Calculated properties

Calculations on Mg4CuO5 [I4/m, No. 87] with MACE-MPA-0 (machine-learned potential) yield a cell volume (Z = 2) of 193.0 Å³.

Calculations on CaCe2Se4 [I-42d, No. 122] with r2SCAN+rVV10 yield a volume of the conventional unit cell of 715.7 Å³, a number of atoms in the cell of 28 and a volume per atom of 25.56 Å³.

Calculations on Co2VSi [Fm-3m, No. 225] with RPBE yield a cell volume V (16 atoms) of 186.5 Å³ and a volume per atom of 11.66 Å³.

With r²SCAN, we obtain for PtCu [Pm-3m] a unit cell volume of 26.76 Å³, a number of atoms in the cell of 2 and a volume per atom of 13.38 Å³.

Calculations on YMnAsTe [Pmmn, No. 59] with r2SCAN+rVV10 yield a unit cell volume of 199.5 Å³ and a number of formula units Z of 2.

Calculations on Cr5Fe [Cmmm, No. 65] with MEAM (force field) yield a unit cell volume of 143.0 Å³ and a number of formula units Z of 2.

With HSE06+D3, we obtain for orthorhombic V2O5 [Pmmn, No. 59] a conventional cell volume (14 atoms) of 181.4 Å³.

Calculations on Ge2As2S5 [P-3m1, No. 164] with r2SCAN+rVV10 yield a volume of the conventional unit cell of 179.2 Å³ and a number of formula units Z of 1.